| compound | symmetry | method | result |
|---|---|---|---|
| monoclinic YCI | P21/c, No. 14 | rev-vdW-DF2 | M_tot 0.00 μB per formula unit |
| HgIn4Te3 | P2/c | r²SCAN+rVV10 | net magnetic moment 0.00 μB/formula unit |
| rhombohedral CaGa3N3 | R3m, No. 160 | DFT-r2SCAN | net magnetic moment 0.00 μB per formula unit |
| hexagonal La2Br3Cl3 | P-6, No. 174 | r²SCAN+D3 | total spin moment 0.00 μB/formula unit |